DFT results

crystal, symmetry, method, remark, result
CdRu2P, Cmcm, MACE-MPA-0 (machine-learned potential), doubtful: it relaxed to a cell whose proportions differ from the given one's by over 8%, polycrystalline shear modulus in the Voigt-Reuss-Hill approximation 48.21 GPa; Young's modulus E in the Hill approximation 129.5 GPa; ν_VRH 0.344; aggregate compressional wave velocity VP 4.659 km/s; transverse acoustic velocity vT in polycrystalline form 2.274 km/s; Debye temperature from elastic constants 305.8 K
Sr3Cu2Sn2, Immm, PET-MAD-S 1.6 (machine-learned potential), -, polycrystalline shear modulus in the Voigt-Reuss-Hill approximation 18.26 GPa; Young's modulus E in the Hill approximation 47.28 GPa; ν_VRH 0.295; aggregate compressional wave velocity VP 3.532 km/s; transverse acoustic velocity vT in polycrystalline form 1.906 km/s; Debye temperature from elastic constants 204.7 K
Ga5Al2NAs6, "R3m, No. 160", PBEsol, -, polycrystalline shear modulus in the Voigt-Reuss-Hill approximation 30.14 GPa; Young's modulus E in the Hill approximation 79.67 GPa; C11 109.8 GPa; C12 69.88 GPa; C13 39.29 GPa; C33 154.2 GPa
TaOsAgO6 (tantalum osmium silver oxide), "P312, No. 149", MACE-MPA-0 (machine-learned potential), -, polycrystalline shear modulus in the Voigt-Reuss-Hill approximation 24.74 GPa; Young's modulus E in the Hill approximation 65.31 GPa; C11 151.0 GPa; C12 72.03 GPa; C13 32.08 GPa; C33 56.49 GPa
Ru2CoPtNi2Al6, "I4mm, No. 107", SevenNet-0 (machine-learned potential), -, polycrystalline shear modulus in the Voigt-Reuss-Hill approximation 41.05 GPa; Young's modulus E in the Hill approximation 114.5 GPa; highest Γ-point phonon frequency of the simulation cell 332.5 cm^-1; mixing enthalpy with respect to P4mm RuPtNiAl3 and P4mm RuCoNiAl3 8.785 meV atom⁻¹; ν_VRH 0.394; aggregate compressional wave velocity VP 5.477 km/s
In4AlGaP2As4, "Cm, No. 8", PBEsol, -, polycrystalline shear modulus in the Voigt-Reuss-Hill approximation 32.37 GPa; Young's modulus E in the Hill approximation 82.98 GPa; highest Γ-point phonon frequency of the simulation cell 349.0 cm^-1; mixing enthalpy with respect to P3m1 In2AlPAs2 and P3m1 In2GaPAs2 0.808 meV atom⁻¹; ν_VRH 0.282; Vickers hardness (empirical model) 4.888 GPa
ScAl2Ga2N5, R3m, MACE-MPA-0 (machine-learned potential), -, polycrystalline shear modulus in the Voigt-Reuss-Hill approximation 43.70 GPa; Young's modulus E in the Hill approximation 119.8 GPa; C11 299.2 GPa; C12 111.8 GPa; C13 74.33 GPa; C33 282.1 GPa
Pd4CuIn, P3m1, SevenNet-0 (machine-learned potential), -, polycrystalline shear modulus in the Voigt-Reuss-Hill approximation 35.84 GPa; Young's modulus E in the Hill approximation 98.52 GPa; C11 172.9 GPa; C12 124.7 GPa; C13 93.69 GPa; C33 206.7 GPa
MgNb2C (magnesium niobium carbide), "R3m, No. 160", SevenNet-0 (machine-learned potential), -, polycrystalline shear modulus in the Voigt-Reuss-Hill approximation 37.21 GPa; Young's modulus E in the Hill approximation 100.4 GPa; C11 177.0 GPa; C12 81.48 GPa; C13 78.32 GPa; C33 169.6 GPa
TiSiO4, "I-4m2, No. 119", PBEsol, -, polycrystalline shear modulus in the Voigt-Reuss-Hill approximation 25.70 GPa; Young's modulus E in the Hill approximation 71.81 GPa; highest Γ-point phonon frequency of the simulation cell 1140 cm^-1; ν_VRH 0.397; aggregate compressional wave velocity VP 8.944 km/s; transverse acoustic velocity vT in polycrystalline form 3.698 km/s
intermetallic FeCuPd8Pt, "Cm, No. 8", EAM (force field), -, polycrystalline shear modulus in the Voigt-Reuss-Hill approximation 55.46 GPa; Young's modulus E in the Hill approximation 151.3 GPa; highest Γ-point phonon frequency of the simulation cell 215.8 cm^-1; mixing enthalpy with respect to C2/m Fe2Pd8Pt and C2/m Cu2Pd8Pt -0.079 meV atom⁻¹; ν_VRH 0.364; aggregate compressional wave velocity VP 4.583 km/s
Ni2AlSi2Ge, "P21, No. 4", SevenNet-l3i5 (machine-learned potential), -, polycrystalline shear modulus in the Voigt-Reuss-Hill approximation 43.07 GPa; Young's modulus E in the Hill approximation 117.1 GPa; highest Γ-point phonon frequency of the simulation cell 371.2 cm^-1; mixing enthalpy with respect to C2221 Ni2AlGe3 and C2221 Ni2AlSi3 2.280 meV atom⁻¹; ν_VRH 0.360; aggregate compressional wave velocity VP 5.973 km/s
Er2CCl2, "P-3m1, No. 164", MACE-MPA-0+D3(BJ) (machine-learned potential), -, polycrystalline shear modulus in the Voigt-Reuss-Hill approximation 23.85 GPa; Young's modulus E in the Hill approximation 58.49 GPa; C11 130.3 GPa; C12 25.40 GPa; C13 4.67 GPa; C33 42.98 GPa
intermetallic RuCo2Pt4Ni, "P2/m, No. 10", PET-OMat-S (machine-learned potential), -, polycrystalline shear modulus in the Voigt-Reuss-Hill approximation 104.3 GPa; Young's modulus E in the Hill approximation 265.8 GPa; ν_VRH 0.274; aggregate compressional wave velocity VP 4.583 km/s; transverse acoustic velocity vT in polycrystalline form 2.557 km/s; Debye temperature from elastic constants 353.7 K
FrPdH (francium palladium hydride), "Cmcm, No. 63", PBEsol, -, polycrystalline shear modulus in the Voigt-Reuss-Hill approximation 5.94 GPa; Young's modulus E in the Hill approximation 16.23 GPa; ν_VRH 0.366; aggregate compressional wave velocity VP 2.002 km/s; transverse acoustic velocity vT in polycrystalline form 0.921 km/s
HfWS2Te2, "P-6m2, No. 187", rVV10, -, polycrystalline shear modulus in the Voigt-Reuss-Hill approximation 22.88 GPa; Young's modulus E in the Hill approximation 58.39 GPa; C11 130.4 GPa; C12 40.81 GPa; C13 14.54 GPa; C33 47.81 GPa